| Formula | Space group | Case | Functional | Remark | Result | expt. |
|---|---|---|---|---|---|---|
| ScTi4Al5 | P4/mmm | - | MS0 | doubtful: it includes the strain energy of another functional's geometry | formation energy -0.43 eV per atom | - |
| B2 CoTi | Pm3̄m | - | revPBE | - | net magnetic moment 0.45 μB per atom | - |
| Cmcm HfGe2(010) on F-43m BN(110) | - | - | r2SCAN+rVV10 | this method failed a lab check: work of separation | work of separation 2.09 J/m² | - |
| AsTiZr(110) surface | I4/mmm | - | r²SCAN | - | surface energy 1.84 J/m² | - |
| high-pressure delta-vanadium(V) oxide | - | shear strain of +1.5% between the [001] and [010] directions | r²SCAN | - | calculated band gap 1.64 eV | unstrained V2O5 (Pmmn): band gap 2.23 eV |
| Mg₄SiSn | P4/mmm | - | r²SCAN | - | mean Bader basin volume (Mg) 7.6 Å³; mean Bader basin volume (Sn) 58.1 Å³; mean Bader basin volume (Si) 52.0 Å³ | - |
| ZrSe3 | P21/m | interstitial H | HSE | further charges may be stable | transition level above valence band (+1/-1) 0.99 eV; transition level below conduction band (+1/-1) 0.05 eV | - |
| HfSc₃Zn₄ | P4/mmm | - | r²SCAN | - | bulk modulus 92 GPa | - |
| matlockite-type bismuth oxide bromide | - | - | PBE0 | - | calculated least direct gap 4.43 eV | smallest direct gap 3.0 eV (293 K, optical absorption) |
| MnS₆Ta₃ | P6₃22 | - | r²SCAN | - | mean Bader charge (Mn) 1.28 e; mean Bader charge (Ta) 1.70 e; mean Bader charge (S) -1.06 e | - |
| Na2AuSn3 | P63/mmc | Cd substituting for Na (6-fold site), 1 in 8 | r2SCAN+rVV10 | - | substitution energy 1.24 eV | - |
| N₂NbTa | Fmmm | - | PET-OMAD-S (machine-learned potential) | doubtful: the cell and its end members may not have kept one structure | energy of mixing from NbN and TaN in the Pm-3m structure -2.711 meV/atom | - |